compound	space group	case	functional	harmonic heat capacity at 298 K by r2SCAN [J/(mol K)]
Ca3Cu12MgO16	Fm-3	element: Mg	r²SCAN, harmonic, at constant volume	643
Mg<sub>3</sub>Ga	No. 221	-	r²SCAN, harmonic, at constant volume	93.6
Zn2Pt2SnO8	Pnnm	-	r²SCAN, harmonic, at constant volume	240
laitakarite (Bi<sub>4</sub>Se<sub>3</sub>)	No. 166	-	r²SCAN+rVV10, harmonic, at constant volume	171.5
Ag<sub>5</sub>Al<sub>2</sub>	No. 15	-	r²SCAN, harmonic, at constant volume	167.3
Ti<sub>33</sub>Ge<sub>2</sub>Si<sub>13</sub>	No. 97	-	r²SCAN, harmonic, at constant volume	1046
Ti<sub>2</sub>AlN	No. 194	-	r²SCAN, harmonic, at constant volume	78.4
Mn6FeZnN2	P4/mmm	-	r²SCAN, harmonic, at constant volume	212